Calculated properties

[GGA-PBEsol] BaMgPd2Zn2 (P-3m1), +1% biaxial strain in the (11-20) plane (remark: without LO-TO splitting): top optical phonon = 245 cm⁻¹